Simulation summary

We ran r2SCAN+SOC on electrons in TlLuTe2 [R-3m] (remark: The undoped crystal's own electrons and holes change the coefficient by 10 μV/K or more up to 10¹⁸ per cm³ at 600 K and up to 10¹⁹ at 900 K, and the second set's often at heavier doping and lower temperature too. Those values hang on the gap, and on giving electrons and holes the same relaxation time. r2SCAN usually makes a gap too narrow. HSE06 gives these bands a gap of 0.79 eV) and found that its highest power factor over relaxation time (300 K) is 28 ×10¹⁰ W/(m K² s), its highest power factor over relaxation time (600 K) is 56 ×10¹⁰ W/(m K² s) and its highest power factor over relaxation time (900 K) is 83 ×10¹⁰ W/(m K² s).
We ran HSE06+SOC on holes in Mg(ClO3)2·2H2O [P21/c] and found that its highest power factor over relaxation time (300 K) is 13 ×10¹⁰ W/(m K² s), its highest power factor over relaxation time (600 K) is 22 ×10¹⁰ W/(m K² s) and its highest power factor over relaxation time (900 K) is 22 ×10¹⁰ W/(m K² s).
We ran r2SCAN+SOC on electrons in BaAgAs [P63/mmc] (remark: The undoped crystal's own electrons and holes change the coefficient by 10 μV/K or more up to 10¹⁸ per cm³ at 600 K and up to 10¹⁹ at 900 K, and the second set's often at heavier doping and lower temperature too. Those values, of which some even have their sign reversed, hang on the gap, and on giving electrons and holes the same relaxation time. r2SCAN usually makes a gap too narrow. HSE06 gives these bands a gap of 0.65 eV) and found that its highest power factor over relaxation time (300 K) is 18 ×10¹⁰ W/(m K² s), its highest power factor over relaxation time (600 K) is 56 ×10¹⁰ W/(m K² s) and its highest power factor over relaxation time (900 K) is 96 ×10¹⁰ W/(m K² s).
We ran r2SCAN+SOC on electrons in Nb3TeCl7 [P-3m1] (remark: The undoped crystal's own electrons and holes change the coefficient by 10 μV/K or more up to 10¹⁸ per cm³ at 600 K and up to 10¹⁹ at 900 K, and the second set's often at heavier doping and lower temperature too. Those values hang on the gap, and on giving electrons and holes the same relaxation time. r2SCAN usually makes a gap too narrow. HSE06 gives these bands a gap of 1.57 eV; The electrons are so heavy that they may hop rather than move in bands, which the calculation assumes) and found that its highest power factor over relaxation time (300 K) is 9.3 ×10¹⁰ W/(m K² s), its highest power factor over relaxation time (600 K) is 9.3 ×10¹⁰ W/(m K² s) and its highest power factor over relaxation time (900 K) is 7.8 ×10¹⁰ W/(m K² s).
When holes in Ag3(SeO4)F [P-43m] is calculated with HSE06+SOC, the highest power factor over relaxation time (300 K) is 14 ×10¹⁰ W/(m K² s), the highest power factor over relaxation time (600 K) is 39 ×10¹⁰ W/(m K² s) and the highest power factor over relaxation time (900 K) is 52 ×10¹⁰ W/(m K² s).
We ran hybrid DFT (HSE06) on electrons in CsSmS2 [P63/mmc] and found that its highest power factor over relaxation time (300 K) is 11 ×10¹⁰ W/(m K² s), its highest power factor over relaxation time (600 K) is 30 ×10¹⁰ W/(m K² s) and its highest power factor over relaxation time (900 K) is 51 ×10¹⁰ W/(m K² s).
When holes in SrMgB2O5 [P21/c] is calculated with r2SCAN+SOC (remark: The holes are so heavy that they may hop rather than move in bands, which the calculation assumes), the highest power factor over relaxation time (900 K) is 15 ×10¹⁰ W/(m K² s).
When electrons in Ag2Bi2O2SeS [P4mm] is calculated with HSE06+SOC, the highest power factor over relaxation time (with a coefficient of at least 100 microvolt per K, 300 K) is 2.1 ×10¹⁰ W/(m K² s), the highest power factor over relaxation time (with a coefficient of at least 100 microvolt per K, 600 K) is 7.5 ×10¹⁰ W/(m K² s) and the highest power factor over relaxation time (with a coefficient of at least 100 microvolt per K, 900 K) is 15 ×10¹⁰ W/(m K² s).
We ran r2SCAN+SOC on holes in Cs2SiS3 [C2/m] (remark: The holes are so heavy that they may hop rather than move in bands, which the calculation assumes) and found that its highest power factor over relaxation time (300 K) is 6.1 ×10¹⁰ W/(m K² s), its highest power factor over relaxation time (600 K) is 6.7 ×10¹⁰ W/(m K² s) and its highest power factor over relaxation time (900 K) is 7.3 ×10¹⁰ W/(m K² s).
When holes in Sr4Al6MoO16 [I-4m2] is calculated with r2SCAN+SOC, the highest power factor over relaxation time (300 K) is 5.1 ×10¹⁰ W/(m K² s), the highest power factor over relaxation time (600 K) is 10 ×10¹⁰ W/(m K² s) and the highest power factor over relaxation time (900 K) is 13 ×10¹⁰ W/(m K² s).
We ran r2SCAN+SOC on holes in KTbS2 [R-3m] and found that its highest power factor over relaxation time (300 K) is 7.9 ×10¹⁰ W/(m K² s), its highest power factor over relaxation time (600 K) is 20 ×10¹⁰ W/(m K² s) and its highest power factor over relaxation time (900 K) is 39 ×10¹⁰ W/(m K² s).
We ran HSE06+SOC on holes in β-BaZrF6 and found that its highest power factor over relaxation time (300 K) is 13 ×10¹⁰ W/(m K² s), its highest power factor over relaxation time (600 K) is 21 ×10¹⁰ W/(m K² s) and its highest power factor over relaxation time (900 K) is 21 ×10¹⁰ W/(m K² s).
When holes in Sr3SeO6 [P21/c] is calculated with r2SCAN+SOC (remark: The holes are so heavy that they may hop rather than move in bands, which the calculation assumes), the highest power factor over relaxation time (900 K) is 13 ×10¹⁰ W/(m K² s).
We ran HSE06+SOC on electrons in LiBeP [P4/nmm] and found that its highest power factor over relaxation time (300 K) is 21 ×10¹⁰ W/(m K² s), its highest power factor over relaxation time (600 K) is 56 ×10¹⁰ W/(m K² s) and its highest power factor over relaxation time (900 K) is 93 ×10¹⁰ W/(m K² s).
We ran r2SCAN+SOC on electrons in SrCaMgAs2 [Cmc21] and found that its highest power factor over relaxation time (with a coefficient of at least 100 microvolt per K, 600 K) is 10 ×10¹⁰ W/(m K² s) and its highest power factor over relaxation time (with a coefficient of at least 100 microvolt per K, 900 K) is 22 ×10¹⁰ W/(m K² s).
We ran r2SCAN+SOC on electrons in K3MoO3(PO4) [C2/m] (remark: The electrons are so heavy that they may hop rather than move in bands, which the calculation assumes) and found that its highest power factor over relaxation time (300 K) is 5.8 ×10¹⁰ W/(m K² s), its highest power factor over relaxation time (600 K) is 5.9 ×10¹⁰ W/(m K² s) and its highest power factor over relaxation time (900 K) is 5.1 ×10¹⁰ W/(m K² s).
When holes in NaSr2IO6 [P21/c] is calculated with r2SCAN+SOC (remark: The holes are so heavy that they may hop rather than move in bands, which the calculation assumes), the highest power factor over relaxation time (300 K) is 9.0 ×10¹⁰ W/(m K² s), the highest power factor over relaxation time (600 K) is 9.2 ×10¹⁰ W/(m K² s) and the highest power factor over relaxation time (900 K) is 9.2 ×10¹⁰ W/(m K² s).
We ran HSE06+SOC on holes in AgZn2GaSe4 [Pm] and found that its highest power factor over relaxation time (300 K) is 4.7 ×10¹⁰ W/(m K² s), its highest power factor over relaxation time (600 K) is 14 ×10¹⁰ W/(m K² s) and its highest power factor over relaxation time (900 K) is 23 ×10¹⁰ W/(m K² s).
When holes in CoAsS [P213] is calculated with HSE06+SOC, the highest power factor over relaxation time (300 K) is 28 ×10¹⁰ W/(m K² s), the highest power factor over relaxation time (600 K) is 80 ×10¹⁰ W/(m K² s) and the highest power factor over relaxation time (900 K) is 120 ×10¹⁰ W/(m K² s).
When electrons in Sn2Te5 [C2/m] is calculated with HSE06+SOC, the highest power factor over relaxation time (with a coefficient of at least 100 microvolt per K, 300 K) is 2.3 ×10¹⁰ W/(m K² s) and the highest power factor over relaxation time (with a coefficient of at least 100 microvolt per K, 600 K) is 35 ×10¹⁰ W/(m K² s).
When holes in CaTiN2 [Pmmn] is calculated with r2SCAN+SOC (remark: The undoped crystal's own electrons and holes change the coefficient by 10 μV/K or more up to 10¹⁸ per cm³ at 900 K, and the second set's often at heavier doping and lower temperature too. Those values hang on the gap, and on giving electrons and holes the same relaxation time. r2SCAN usually makes a gap too narrow. HSE06 gives these bands a gap of 1.84 eV), the highest power factor over relaxation time (300 K) is 9.4 ×10¹⁰ W/(m K² s), the highest power factor over relaxation time (600 K) is 27 ×10¹⁰ W/(m K² s) and the highest power factor over relaxation time (900 K) is 57 ×10¹⁰ W/(m K² s).
We ran r2SCAN+SOC on electrons in Cs3(B12H12)Cl [R-3m] and found that its highest power factor over relaxation time (300 K) is 4.7 ×10¹⁰ W/(m K² s), its highest power factor over relaxation time (600 K) is 17 ×10¹⁰ W/(m K² s) and its highest power factor over relaxation time (900 K) is 32 ×10¹⁰ W/(m K² s).
We ran r2SCAN+SOC on holes in Ca2PtO4 [Cmmm] and found that its highest power factor over relaxation time (300 K) is 11 ×10¹⁰ W/(m K² s), its highest power factor over relaxation time (600 K) is 25 ×10¹⁰ W/(m K² s) and its highest power factor over relaxation time (900 K) is 33 ×10¹⁰ W/(m K² s).
We ran HSE06+SOC on electrons in Y6UO12 [R-3] (remark: The electrons are so heavy that they may hop rather than move in bands, which the calculation assumes) and found that its highest power factor over relaxation time (300 K) is 0.57 ×10¹⁰ W/(m K² s), its highest power factor over relaxation time (600 K) is 0.30 ×10¹⁰ W/(m K² s) and its highest power factor over relaxation time (900 K) is 0.20 ×10¹⁰ W/(m K² s).